Within optPBE-vdW, ordered Cd0.5Zn0.5S0.625Se0.375 (R3m, rhombohedral) (with the lattice vectors of Mg4Zn4S5Se3) is found to have a calculated bandgap energy of 0.84 eV.
Within DFT-HSE06, Cs2Pd3S4 (Fmmm, orthorhombic) is found to have a calculated bandgap energy of 2.38 eV.